First-principles data

tetragonal LaNi₂Cu₂ intermetallic in I4/mmm by r2SCAN -> states at the Fermi level per eV per atom of its element (La 5d) 0.43, states at the Fermi level per eV per atom of its element (La 4f) 0.049, states at the Fermi level per eV per atom of its element (Ni 3d) 0.49, states at the Fermi level per eV per atom of its element (Cu 3d) 0.096
monoclinic C₄H₆AgF₆N₂Sb in P2₁/c, Sb-121 Mossbauer data by r2SCAN+rVV10 -> isomer shift against InSb (Sb) 9.80 mm/s, quadrupole coupling (Sb) 0.83 mm/s, field gradient Vzz (Sb) -1.88 ×10²¹ V/m², field gradient's asymmetry (Sb) 0.16
amorphous In₁₁Ge₄₄Te₁₈Se₂₇ by r2SCAN+rVV10 (remark: a learned potential made the glass; this method failed its lab check; its conductivities tend to be low) -> Allen-Feldman thermal conductivity at 300 K 0.194 W/(m K), thermal diffusivity at 300 K 0.136 mm²/s
cubic thallium titanium chloride Tl₂TiCl₆ in Fm3̄m by r2SCAN+rVV10 -> electron density of states mass 4.8 m_e, effective density of conduction states at 300 K 2.6e+20 per cm³, distance to the next conduction band 0.00 eV, hole mass 0.96 m_e, hole density of states mass 2.0 m_e, effective density of valence states at 300 K 7e+19 per cm³
DyIr2Si2 in P4/nmm, (101) surface by r2SCAN -> work function 3.75 eV
LiMnBr4 in P-1 by r2SCAN+U+rVV10 -> net moment 0.00 μB per atom
monoclinic BiSb₃Te₃S₃ in Cm by r2SCAN + spin-orbit coupling (remark: The undoped crystal's own electrons and holes change the coefficient by 10 μV/K or more up to 10¹⁸ per cm³ at 300 K, up to 10¹⁹ at 600 K and up to 10¹⁹ at 900 K, and the second set's often at heavier doping and lower temperature too. Those values, of which some even have their sign reversed, hang on the gap, and on giving electrons and holes the same relaxation time. r2SCAN usually makes a gap too narrow. HSE06 gives these bands a gap of 0.27 eV) -> undoped Seebeck coefficient with scattering by density of states (300 K) -3 μV/K, undoped Seebeck coefficient with scattering by density of states (600 K) -7 μV/K, undoped Seebeck coefficient with scattering by density of states (900 K) -18 μV/K
monoclinic strontium yttrium fluoride SrY₂F₈ in C2/m, n-type conduction by HSE06 + spin-orbit coupling -> Seebeck coefficient at 300 K (doping 1e+18 per cm³) -475 μV/K, Seebeck coefficient at 300 K (doping 1e+19 per cm³) -280 μV/K, Seebeck coefficient at 300 K (doping 1e+20 per cm³) -112 μV/K, Seebeck coefficient at 300 K (doping 1e+21 per cm³) -29 μV/K